DFT results

Crystal & Space group & System & Functional & Remark & Result \\
\hline
BaGa$_{2}$GeS$_{6}$ & P1 & - & r2SCAN & signs depend on the cell's orientation & r11 Pockels coefficient 2.87 pm/V; r33 Pockels coefficient 2.56 pm/V; r22 Pockels coefficient 2.29 pm/V; r43 Pockels coefficient -2.22 pm/V; r21 Pockels coefficient -2.07 pm/V; r12 Pockels coefficient 2.03 pm/V \\
Y8CuTe4Se3 & R-3m & - & r2SCAN+rVV10 & - & reflectance dip wavelength 510 nm; R$_{min}$ at the reflectivity dip 21 % \\
AlBCs$_{2}$S$_{4}$ & Fddd & - & HSE06 & - & calculated band-gap energy 4.23 eV \\
AgAl$_{2}$CuTe$_{4}$ & I$\bar{4}$ & interstitial Te & r2SCAN+rVV10 with HSE06 band edges & further charges may be stable & (0/+1) charge transition level above the VBM 0.33 eV; donor ionization energy (0/+1) 1.79 eV; (-2/0) charge transition level above the VBM 1.94 eV; (-2/0) charge transition level below the CBM 0.19 eV \\